First-principles data

At the r2SCAN level, La$_{2}$RhIr$_{3}$Ga$_{4}$ (space group P$\bar{4}$m2, no. 115) shows a field gradient Vzz (La) of -1.64 ×10²¹ V/m², a quadrupole coupling size (La) of 8.19 MHz, a highest NQR line (La) of 1.75 MHz, a field gradient Vzz (Rh) of 11.4 ×10²¹ V/m² and a field gradient's asymmetry (Rh) of 0.00.

At the r2SCAN+rVV10 level, C14H5AsO5S2W (space group P-1) shows a field gradient Vzz (W) of 25.7 ×10²¹ V/m², a field gradient's asymmetry (W) of 0.13, a field gradient Vzz (As) of -12.4 ×10²¹ V/m², a field gradient's asymmetry (As) of 0.84, a quadrupole coupling size (As) of 92.9 MHz and a highest NQR line (As) of 51.7 MHz.

According to r2SCAN+U+rVV10, NaSn$_{2}$VCl$_{8}$ (space group P2/m, no. 10) has a field gradient Vzz (Na) of 0.99 ×10²¹ V/m², a field gradient's asymmetry (Na) of 0.66, a quadrupole coupling size (Na) of 2.49 MHz, a highest NQR line (Na) of 1.33 MHz, a field gradient Vzz (Sn) of -5.60 ×10²¹ V/m² and a field gradient's asymmetry (Sn) of 0.08.

At the r2SCAN+rVV10 level, SrSn$_{2}$O$_{3}$ (space group Pcca, no. 54) shows a field gradient Vzz (Sr) of -9.77 ×10²¹ V/m², a field gradient's asymmetry (Sr) of 0.22, a quadrupole coupling size (Sr) of 72.1 MHz, a highest NQR line (Sr) of 12.0 MHz, a field gradient Vzz (Sn) of -23.0 ×10²¹ V/m² and a field gradient's asymmetry (Sn) of 0.31.

At the r2SCAN+rVV10 level, Fr2PdBi2 (space group Cmcm) shows a field gradient Vzz (Bi) of 54.6 ×10²¹ V/m², a field gradient's asymmetry (Bi) of 0.01, a quadrupole coupling size (Bi) of 557 MHz and a highest NQR line (Bi) of 92.8 MHz.

According to r2SCAN, Hf$_{3}$Pt$_{12}$In (space group P4/mmm, no. 123) has a field gradient Vzz (In) of 2.21 ×10²¹ V/m², a field gradient's asymmetry (In) of 0.00, a quadrupole coupling size (In) of 41.2 MHz and a highest NQR line (In) of 6.87 MHz.

According to r2SCAN+U, TlNiP$_{3}$O$_{9}$ (space group R3, no. 146) has a field gradient Vzz (Tl) of -11.6 ×10²¹ V/m², a field gradient's asymmetry (Tl) of 0.00, a field gradient Vzz (Ni) of 0.197 ×10²¹ V/m², a field gradient's asymmetry (Ni) of 0.00, a quadrupole coupling size (Ni) of 0.773 MHz and a highest NQR line (Ni) of 0.387 MHz.

According to r2SCAN, Sc$_{2}$AgGa$_{9}$ (space group P4/mmm, no. 123) has a field gradient Vzz (Sc) of -0.17 ×10²¹ V/m², a field gradient's asymmetry (Sc) of 0.00, a quadrupole coupling size (Sc) of 0.918 MHz, a highest NQR line (Sc) of 0.197 MHz, a field gradient Vzz (Ag) of 1.40 ×10²¹ V/m² and a field gradient's asymmetry (Ag) of 0.00.